First-principles data

When Au<sub>2</sub>PdSr<sub>3</sub> (Cmmm) is calculated with DFT (r2SCAN), the interband part of Im ε(ω) at a photon energy of 3 eV is 5.9 and the interband part of Im ε(ω) at a photon energy of 5 eV is 4.1.
We ran DFT (r2SCAN) on InPd (P2<sub>1</sub>3) and found that its interband part of Im ε(ω) at a photon energy of 0.5 eV is 70, its interband part of Im ε(ω) at a photon energy of 0.75 eV is 21, its interband part of Im ε(ω) at a photon energy of 1 eV is 19, its interband part of Im ε(ω) at a photon energy of 1.25 eV is 29, its interband part of Im ε(ω) at a photon energy of 1.5 eV is 30 and its interband part of Im ε(ω) at a photon energy of 2 eV is 20.
When RhNb<sub>4</sub>Ta<sub>4</sub> (I4/mmm) is calculated with DFT (r2SCAN), the interband part of Im ε(ω) at a photon energy of 3 eV is 17 and the interband part of Im ε(ω) at a photon energy of 5 eV is 16.
When GaNb<sub>5</sub>Si<sub>2</sub> (I4/mcm) is calculated with DFT (r2SCAN), the interband part of Im ε(ω) at a photon energy of 3 eV is 18 and the interband part of Im ε(ω) at a photon energy of 5 eV is 11.
When Ta2WMn (Fm-3m) is calculated with DFT (r2SCAN), the interband part of Im ε(ω) at a photon energy of 0.5 eV is 50, the interband part of Im ε(ω) at a photon energy of 0.75 eV is 39, the interband part of Im ε(ω) at a photon energy of 1 eV is 34, the interband part of Im ε(ω) at a photon energy of 1.25 eV is 29, the interband part of Im ε(ω) at a photon energy of 1.5 eV is 27 and the interband part of Im ε(ω) at a photon energy of 2 eV is 23.
We ran r²SCAN+rVV10 on BiGaIn (P2<sub>1</sub>/m) and found that its interband part of Im ε(ω) at a photon energy of 0.5 eV is 116, its interband part of Im ε(ω) at a photon energy of 0.75 eV is 93, its interband part of Im ε(ω) at a photon energy of 1 eV is 87, its interband part of Im ε(ω) at a photon energy of 1.25 eV is 61, its interband part of Im ε(ω) at a photon energy of 1.5 eV is 47 and its interband part of Im ε(ω) at a photon energy of 2 eV is 28.
When Au<sub>3</sub>Ba<sub>2</sub>P (Pmm2) is calculated with DFT (r2SCAN), the interband part of Im ε(ω) at a photon energy of 3 eV is 9.3 and the interband part of Im ε(ω) at a photon energy of 5 eV is 6.2.
When Sr2Pt5Ag5 (Pmmm) is calculated with DFT (r2SCAN), the interband part of Im ε(ω) at a photon energy of 0.5 eV is 20, the interband part of Im ε(ω) at a photon energy of 0.75 eV is 15, the interband part of Im ε(ω) at a photon energy of 1 eV is 19, the interband part of Im ε(ω) at a photon energy of 1.25 eV is 24, the interband part of Im ε(ω) at a photon energy of 1.5 eV is 26 and the interband part of Im ε(ω) at a photon energy of 2 eV is 22.
When Y4Pd3Pt (Pmm2) is calculated with DFT (r2SCAN), the interband part of Im ε(ω) at a photon energy of 0.5 eV is 25, the interband part of Im ε(ω) at a photon energy of 0.75 eV is 32, the interband part of Im ε(ω) at a photon energy of 1 eV is 24, the interband part of Im ε(ω) at a photon energy of 1.25 eV is 21, the interband part of Im ε(ω) at a photon energy of 1.5 eV is 18 and the interband part of Im ε(ω) at a photon energy of 2 eV is 14.
When ZnAu<sub>2</sub>Ti (Fm-3m) is calculated with DFT (r2SCAN), the interband part of Im ε(ω) at a photon energy of 0.5 eV is 32, the interband part of Im ε(ω) at a photon energy of 0.75 eV is 37, the interband part of Im ε(ω) at a photon energy of 1 eV is 37, the interband part of Im ε(ω) at a photon energy of 1.25 eV is 19, the interband part of Im ε(ω) at a photon energy of 1.5 eV is 14 and the interband part of Im ε(ω) at a photon energy of 2 eV is 11.
We ran DFT (r2SCAN) on Ta<sub>2</sub>SiC (P6<sub>3</sub>/mmc) and found that its interband part of Im ε(ω) at a photon energy of 0.5 eV is 42, its interband part of Im ε(ω) at a photon energy of 0.75 eV is 38, its interband part of Im ε(ω) at a photon energy of 1 eV is 26, its interband part of Im ε(ω) at a photon energy of 1.25 eV is 22, its interband part of Im ε(ω) at a photon energy of 1.5 eV is 24 and its interband part of Im ε(ω) at a photon energy of 2 eV is 39.
When Sn<sub>4</sub>AuPd<sub>3</sub>Y<sub>2</sub> (P-4m2) is calculated with DFT (r2SCAN), the interband part of Im ε(ω) at a photon energy of 0.5 eV is 30, the interband part of Im ε(ω) at a photon energy of 0.75 eV is 31, the interband part of Im ε(ω) at a photon energy of 1 eV is 25, the interband part of Im ε(ω) at a photon energy of 1.25 eV is 19, the interband part of Im ε(ω) at a photon energy of 1.5 eV is 17 and the interband part of Im ε(ω) at a photon energy of 2 eV is 12.